Computed values

compound	symmetry	system	theory	remark	result
Cs2UBr4F2	C2/m	-	r²SCAN+U	-	total magnetic moment per atom 0.22 μB per atom
Ag2InAsS4	P1	-	DFT-r2SCAN	-	electron effective mass at 12° from c* 0.64 m0; conduction-band effective mass at 12° from [110] 0.92 m0; m_e* at 26° from a 1.0 m0
Heusler Ru2TiSn	Fm-3m	-	vdW-DF2	-	formation energy -0.41 eV/atom
Ca4ScPd5	P4/mmm	-	DFT-r2SCAN	-	electron occupation of the 3d subshell per scandium atom 1.8; E_F-referenced center of mass of the occupied Sc 3d partial DOS -2.43 eV; electron occupation of the 4d subshell per palladium atom 9.6; E_F-referenced center of mass of the occupied Pd 4d partial DOS -2.91 eV
Rb2Sn2O3	R-3m	+2.4% shear strain between [1-100] and [0001]	SevenNet-l3i5+D3(BJ) (machine-learned potential)	-	total energy per atom referenced to zero strain 0.528 meV/atom; σ_shear 0.305 GPa
C2H10Cl2N2Pt	P4/mnc	-	r²SCAN+rVV10	-	electron occupation of the 2p subshell per carbon atom 3.1; C 2p-band center vs. VBM (occupied states) -7.16 eV; electron occupation of the 3p subshell per chlorine atom 5.5; Cl 3p-band center vs. VBM (occupied states) -4.31 eV
MgAs4	P4_12_12	at 600 kelvin	DFT-r2SCAN	-	intragranular κ_lat along the a axis (grain size 100 nm) 1.2 W m-1 K-1; grain-interior phonon thermal conductivity parallel to b at 100 nm grain size 1.2 W m-1 K-1; lattice thermal conductivity along the c axis within a single 100 nm grain 1.1 W m-1 K-1
YbMnF6	P-1	-	r²SCAN+U	-	total magnetic moment per atom 0.38 μB per atom
LaPd4Al8	I4/mmm	-	DFT-r2SCAN	-	La 5d partial density of states at the Fermi level per eV per La atom 0.69; La 4f partial density of states at the Fermi level per eV per La atom 0.070; Pd 4d partial density of states at the Fermi level per eV per Pd atom 0.22; Al 3p partial density of states at the Fermi level per eV per Al atom 0.21
Ag2NbAsO6	P-1	-	DFT-PBEsol	without LO-TO splitting	ω_max(Γ) 873 1/cm
ilmenite-type MgMnO3	-	-	r²SCAN+U	-	formation energy -2.39 eV/atom
Cu3Au4Zn2	C2/m	-	DFT-r2SCAN	-	DOS at E_F 0.24 per eV per atom
Ca2MgAu2	C2/m	-	DFT-r2SCAN	-	reflectance at 450 nm 67 %; reflectance at 550 nm 74 %; reflectance at 633 nm 75 %; reflectance at 650 nm 75 %
SrYAgTe3	Pnma	-	r²SCAN+rVV10	-	maximum phonon wavenumber 195 1/cm; ω_LO,max at Γ 195 1/cm; arithmetic mean of the phonon frequencies 101 1/cm; Debye temperature from the mean phonon frequency 194 K; widest phononic band gap 0 1/cm; zero-point vibrational energy 18.8 meV/atom
B2 NiSi	Pm-3m	(100) surface, ending in half a plane of Ni over Si	DFT-r2SCAN	-	specific surface energy 0.41 J/m²
Pu2Ti2O5Te2	I4/mmm	-	DFT-HSE06	-	theoretical single-spin-channel band gap 0.40 eV